BaMgF4 (space group Cmcm) was studied in r²SCAN, where its unit cell volume (24 atoms) equals 340.8 Å³.
rock-salt BaO (space group Fm-3m) was studied in HSE06, where its volume of the conventional unit cell equals 169.2 Å³ and its number of atoms in the cell equals 8.